DFT results

α-SnSe [Pnma] was studied in PBEsol, where its isotropic shear modulus equals 22.4 GPa, its Young's modulus of a randomly oriented polycrystal equals 55.9 GPa, its isotropic transverse contraction ratio equals 0.246, its elastic stiffness coefficient c$_{11}$ equals 72.4 GPa, its elastic stiffness coefficient c$_{12}$ equals 14.8 GPa and its elastic stiffness coefficient c$_{13}$ equals 18.4 GPa. As measured, it has a shear modulus of 9.7 GPa (ultrasonic pulse echo), a Young's modulus of 26.4 GPa (ultrasonic pulse echo) and a Poisson's ratio of 0.22 (α).
N-type conduction in rhombohedral elemental bismuth [R$\bar{3}$m] was studied in r2SCAN + SOC (remark: The undoped crystal's own electrons and holes change the coefficient by 10 μV/K or more up to 10¹⁹ per cm³ at 300 K, up to 10¹⁹ at 600 K and up to 10²⁰ at 900 K, and the second set's often at heavier doping and lower temperature too. Those values hang on the overlap, and on giving electrons and holes the same relaxation time. r2SCAN can close a real gap. HSE06 gives these bands no gap), where its (PF/τ)_max (300 K) equals 20 ×10¹⁰ W/(m K² s), its (PF/τ)_max (600 K) equals 93 ×10¹⁰ W/(m K² s) and its (PF/τ)_max (900 K) equals 190 ×10¹⁰ W/(m K² s).
Within LDA, NiSbTe [P3m1] is found to have an electronic DOS in a window of about ±0.2 eV centered on the Fermi energy of 0.392 states/eV per atom and a mean magnitude of the group velocity on the Fermi surface of 8.021 10⁵ m/s.
Within r²SCAN, RuCaB [P$\bar{6}$m2] is found to have an Im ε$_{inter}$ at ħω = 3 eV of 11 and an Im ε$_{inter}$ at ħω = 5 eV of 5.6.
VGaSe$_3$ [Pnma] was studied in r²SCAN, where its magnitude of the V quadrupole coupling constant equals 8.82 MHz and its highest ν$_{NQR}$(V) equals 1.88 MHz.
Within r2SCAN+rVV10, 67.5SiO$_2$–23.8B$_2$O$_3$–8.6Al$_2$O$_3$ glass (mol%) (remark: a learned potential made the glass; the cells have voids) is found to have a Cahill-Watson-Pohl minimum thermal conductivity at T = 300 K of 1.0 W/m-K, a high-temperature minimum thermal conductivity (Cahill model) of 1.2 W/m-K, a longitudinal sound velocity of 5.50 km/s and a transverse speed of sound of 3.26 km/s.
Pb$_4$Ag$_3$F$_{12}$ [Im$\bar{3}$] was studied in HSE06, where its size of the largest magnetic moment inside any silver atomic sphere equals 0.18 μB.
Bi$_2$AgSbS$_6$ [R3] was studied in r2SCAN+rVV10, where its in-plane electron effective mass m*$_{ab}$ equals 1.9 m0 and its electron effective mass along the c axis equals 2.6 m0.
A (111)-oriented surface of half-Heusler PdYSb (Sb-terminated, with Pd beneath, from the bulk band edges) was studied in HSE06, where its conduction band minimum below the vacuum level equals 4.6 eV.
Within r²SCAN, RhNiCoCr [Pmmm] is found to have an average interband ε₂ between 800 and 2500 nm of 45.
monolayer WS2 on Ag(110) was studied in r2SCAN+rVV10, where its work of adhesion W$_{adh}$ for rigid separation equals 0.698 J m⁻², its interfacial spacing equals 2.53 angstrom and its work function Φ of the contact equals 4.12 eV.
ZrPu$_2$K$_3$Se$_6$ [C2/m] was studied in r2SCAN+rVV10, where its plasma frequency equals 0.60 eV, its r.m.s. Fermi speed equals 1.00 ×10⁵ m/s, its figure of merit ρ$_{0λ}$ equals 160 ×10⁻¹⁶ Ω m², its min. plasma freq. equals 0.33 eV, its ω$_p$,max equals 0.74 eV and its product of resistivity and electron mean free path along the most favourable axis equals 96.9 ×10⁻¹⁶ Ω m².
K3CuZn2F9 [C2/m] was studied in r²SCAN, where its effective hole mass parallel to b equals 1.5 m0 and its hole effective mass along a direction 19° from [10$\bar{1}$] equals 2.7 m0.
Within r²SCAN, a Li/c-BN(001) stack is found to have an interface energy E$_{int}$ of 2.54 J m⁻².
Bi3Te4 [C2/m] was studied in r2SCAN+rVV10, where its 6s orbital population per Bi atom (occupied states) equals 2.0, its DOS-weighted average of E − E$_F$ over occupied Bi 6s states equals -11.52 eV, its 6p orbital population per Bi atom (occupied states) equals 2.7, its 5s orbital population per Te atom (occupied states) equals 1.9, its DOS-weighted average of E − E$_F$ over occupied Te 5s states equals -11.52 eV and its 5p orbital population per Te atom (occupied states) equals 4.3.
Within r²SCAN, Pb5S3Se2 [Immm] (remark: doubtful: it includes the strain energy of another functional's geometry) is found to have an E$_{form}$ of -0.7 eV per atom.
Rb3NbF7 [Cm] was studied in HSE06, where its calculated lowest direct bandgap equals 2.19 eV.
Al$_4$Sr$_3$O$_9$ [P$\bar{1}$] was studied in r²SCAN, where its hole polaron binding energy (Fröhlich model) equals 620 meV and its Fröhlich binding energy for electrons equals 140 meV.
10H-zinc monosulfide [P6$_3$mc] was studied in r²SCAN, where its largest electro-optic tensor element r$_{ij}$ equals 2.08 pm/V, its largest EO figure of merit n³r equals 26.3 pm/V and its largest n³r divided by the dielectric constant along the field equals 3.07 pm/V.
Within r²SCAN, beta-zirconium(IV) molybdate (-1.5% uniaxial strain along [001]) is found to have a strain-induced change in total energy of 1.439 meV/atom and a stress along the uniaxial loading direction (positive for tension) of -2.355 GPa.
Within r²SCAN, SrHfO3 [Cmcm] (-1% biaxial strain in the (001) plane) is found to have a maximum first-shell bond length around strontium of 2.891 angstrom and a relative change in the (001) interplanar spacing of 0.777 %.
Within r²SCAN, WTa$_4$Ti$_2$ [P$\bar{1}$] is found to have a plasma frequency of 4.47 eV, a r.m.s. Fermi speed of 3.51 ×10⁵ m/s, a figure of merit ρ$_{0λ}$ of 9.38 ×10⁻¹⁶ Ω m², a min. plasma freq. of 4.23 eV, an ω$_p$,max of 4.67 eV and a product of resistivity and electron mean free path along the most favourable axis of 8.46 ×10⁻¹⁶ Ω m².
Within r2SCAN+rVV10 with HSE06 band edges, P on Si's site in Ca2SiSe4 [Pnma] is found to have a luminescence band width at 300 K for capture of a hole by the defect with charge 0 of 0.43 eV.
lutetium nickel borocarbide [I4/mmm] was studied in r2SCAN+D4, where its E$_{form}$ equals -0.6 eV per atom.